| Formula | Symmetry | Method | Formation energy [eV/atom] |
|---|---|---|---|
| cubic ordered GaSb0.125As0.875 | No. 216 | r2SCAN+rVV10 | -0.39 |